Calculated properties

orthorhombic CaYCuTeSe2 (space group Cmcm, orthorhombic), v_Cu, in the growth that favours it most by r²SCAN+rVV10 with HSE06 band edges -> charge-state 0 formation energy (EF at the VB maximum) 0.91 eV, charge-state -1 formation energy (EF at the VB maximum) 0.94 eV